According to r2SCAN, the (110) surface of TaNbW2 (Fm-3m) (11.3 Å film) has a ⟨d_NN⟩ of 2.755 Å, an extent of the slab's atomic coordinates along the surface normal of 9.101 Å and a minimum interatomic distance of 2.732 Å.

At the r2SCAN level, the tetragonal Cu1 Mo1 Rh2 (100) surface (I4/mmm, tetragonal) (3.8-Å-thick slab) shows a ⟨d_NN⟩ of 2.546 Å, an extent of the slab's atomic coordinates along the surface normal of 2.353 Å and a minimum interatomic distance of 2.523 Å.

At the r2SCAN level, the tetragonal Ni1 V1 (110) surface (P4/mmm, tetragonal) (10.6-Å-thick slab) shows a ⟨d_NN⟩ of 2.457 Å, an extent of the slab's atomic coordinates along the surface normal of 8.748 Å and a minimum interatomic distance of 2.425 Å.

At the r2SCAN level, the tetragonal ordered In0.5Al0.5Bi (110) surface (I-42d, tetragonal) (7.0-Å-thick slab) shows a ⟨d_NN⟩ of 2.791 Å, an extent of the slab's atomic coordinates along the surface normal of 5.352 Å and a minimum interatomic distance of 2.736 Å.

At the r2SCAN level, the cubic Cr2 V1 W1 (110) surface (Fm-3m, cubic) (4.2-Å-thick slab) shows a ⟨d_NN⟩ of 2.363 Å, an extent of the slab's atomic coordinates along the surface normal of 2.015 Å and a minimum interatomic distance of 2.341 Å.

According to r2SCAN, monoclinic Mg2 N2 Ni1 (C2/m, monoclinic) (+3% biaxial (001) strain at constant perpendicular cell length) has a ⟨d_NN⟩ of 1.950 Å, a shortest center-to-vertex distance in the Ni coordination polyhedron of 1.799 Å and a longest Ni–X distance (X = first-shell neighbor) of 1.906 Å.

At the r2SCAN level, the orthorhombic Sc1 Ti3 (001) surface (Cmcm, orthorhombic) (4.7-Å-thick slab) shows a ⟨d_NN⟩ of 2.630 Å, an extent of the slab's atomic coordinates along the surface normal of 2.855 Å and a minimum interatomic distance of 2.474 Å.

According to PBEsol, the (010) surface of Na2Li2NpO5 (Cm) (9.0 Å film) has a ⟨d_NN⟩ of 2.061 Å, an extent of the slab's atomic coordinates along the surface normal of 6.990 Å and a minimum interatomic distance of 1.932 Å.

According to r2SCAN, the (010) surface of Sc3Zn4Al2 (C2/m) (8.6 Å film) has a ⟨d_NN⟩ of 2.639 Å, an extent of the slab's atomic coordinates along the surface normal of 6.716 Å and a minimum interatomic distance of 2.488 Å.

At the r2SCAN level, rhombohedral Sn4 Ti6 Zr1 (R-3m, rhombohedral) (+2% biaxial (0001) strain at constant perpendicular cell length) shows a ⟨d_NN⟩ of 2.848 Å, a shortest center-to-vertex distance in the Ti coordination polyhedron of 2.829 Å and a longest Ti–X distance (X = first-shell neighbor) of 3.157 Å.

At the r2SCAN level, tetragonal Co1 Ta2 (I4/mcm, tetragonal) (+2% biaxial (110) strain at constant perpendicular cell length) shows a ⟨d_NN⟩ of 2.597 Å, a shortest center-to-vertex distance in the Co coordination polyhedron of 2.533 Å and a longest Co–X distance (X = first-shell neighbor) of 2.643 Å.

At the HSE06 level, the monoclinic Cu2 Hf1 Se2 Te1 (110) surface (C2/m, monoclinic) (7.7-Å-thick slab) shows a ⟨d_NN⟩ of 2.433 Å, an extent of the slab's atomic coordinates along the surface normal of 8.162 Å and a minimum interatomic distance of 2.359 Å.